{"formula": "LaNi3PtGa6", "sg": "Amm2, no. 38", "xc": "GGA-PBEsol", "unit cell volume (Z = 2) [Å³]": 337.2}
{"formula": "GeAs", "sg": "P-1", "xc": "r²SCAN", "unit cell volume (Z = 30) [Å³]": 2254}
{"formula": "Ca2InSbO6", "sg": "C2/m, no. 12", "xc": "SevenNet-0+D3(BJ) (machine-learned potential)", "unit cell volume [Å³]": 256.3, "number of atoms in the cell": 20}
{"formula": "Mn3PaO6", "sg": "P1, no. 1", "xc": "r²SCAN", "unit cell volume [Å³]": 121.8, "number of formula units Z": 1}
{"formula": "PbTiO2S", "sg": "P4/mmm", "xc": "DFT-LDA", "unit cell volume (Z = 1) [Å³]": 73.52}
{"formula": "Zr2HfC", "sg": "P63/mmc", "xc": "PET-OMat-S (machine-learned potential)", "unit cell volume [Å³]": 147.9, "number of formula units Z": 2}
{"formula": "RhHf", "sg": "Pm-3m, no. 221", "xc": "rSCAN", "unit cell volume (Z = 1) [Å³]": 34.18}
{"formula": "ThRhP", "sg": "F-43m", "xc": "MACE-MPA-0 (machine-learned potential)", "unit cell volume (12 atoms) [Å³]": 256.4}